DFT results

According to r2SCAN+rVV10, Cs2AgTaSe4 (Imm2) has a net spin moment of 0.00 μB/atom.
According to PET-OMat, quasi-harmonic to first order, on a structure that the potential relaxed and DFT didn't, Cr2ReO6 (P42/mnm) has an orientationally averaged coefficient of linear thermal expansion α at room temperature from a machine-learned interatomic potential of 4.9 ppm/°C, an average coefficient of linear thermal expansion between 300 and 1000 K from a machine-learned interatomic potential of 6.4 ppm/°C, a mean Grüneisen constant at room temperature using a machine-learned force field of 1.01, a (∂P/∂T)_V at room temperature from a machine-learned interatomic potential of 2.85 MPa/K, an a-axis CTE at room temperature (MLIP) of 7.3 ppm/°C and an α_b (300 K, MLIP) of 7.3 ppm/°C.